[SevenNet-l3i5 (machine-learned potential)] Sr2TiHfO6 in I4/m: unit cell volume = 261.6 Å³, number of formula units Z = 2, volume per atom = 13.08 Å³
[PET-OMat-S (machine-learned potential)] ordered AgNiAs₀.₅P₀.₅ in P4mm, #99: unit cell volume (6 atoms) = 92.02 Å³
[r²SCAN] Hg₄TeS₃ in Pmn2₁, #31: unit cell volume = 451.0 Å³, number of formula units Z = 2, volume per atom = 28.19 Å³
[optB88-vdW] ZrSn₂S₅Se in P3m1, #156: unit cell volume (9 atoms) = 213.0 Å³
[r2SCAN+D3(BJ)-ATM] Rb3KI4 in Cmmm: unit cell volume = 766.6 Å³, number of atoms in the cell = 16
[r2SCAN+rVV10] Pb4GeSn3 in Cm: unit cell volume = 581.4 Å³, number of formula units Z = 2, volume per atom = 36.34 Å³
[r²SCAN] Ta₅C₃N₃ in Cmcm, #63: unit cell volume = 1026 Å³, number of formula units Z = 8, volume per atom = 11.66 Å³
[r2SCAN+rVV10] InGeAsS in P6₃mc, #186: unit cell volume (Z = 2) = 201.1 Å³